r2SCAN run on monoclinic La3MgPt in C2/m, No. 12 finished: formation energy = -0.55 eV/atom
r2SCAN run on orthorhombic Sc3ZnN in Cmcm, No. 63 finished: formation energy = -1.01 eV/atom